First-principles data

LuInF6 [Fm-3m]
functional: r²SCAN shifted to the HSE06 gap
long-wavelength refractive index: 1.38
high-frequency relative permittivity: 1.90
n at 589 nm: 1.38
V_d: 100
photon energy hν at the 1 per micron onset of direct absorption: 8.16 eV
computed absorption onset relative to the band gap: 0.21 eV

Cu3PtO6 [#1]
functional: r²SCAN+U
occupation n_3d per Cu atom: 9.1
occupied Cu 3d band center relative to the Fermi level: -4.20 eV
occupation n_5d per Pt atom: 7.4
occupied Pt 5d band center relative to the Fermi level: -4.28 eV
occupation n_2p per O atom: 5.0
occupied O 2p band center relative to the Fermi level: -3.72 eV

NaYPuBr6 [#163]
functional: r²SCAN+U
Pu-projected spin moment magnitude from a calculation with spin-orbit coupling: 5.35 μ_B
net spin moment with SOC: 5.86 μB per formula unit

Ti2BiS [R-3m]
functional: r2SCAN
distance between the nearest titanium and sulfur atoms: 2.40 Å
distance between the nearest titanium and bismuth atoms: 2.97 Å